Simulation summary

With derived from the RPA on the spins' coupling (on r2SCAN+U's orbitals), we obtain for FeO (C2/c) a ΔE_RPA = E(FM) − E(lowest antiparallel order) of 57 meV per magnetic atom.
With derived from the RPA on the spins' coupling (on r2SCAN+U's orbitals), we obtain for MgFeCrO4 (Imma, orthorhombic) a ΔE_RPA = E(FM) − E(lowest antiparallel order) of 33 meV per magnetic atom.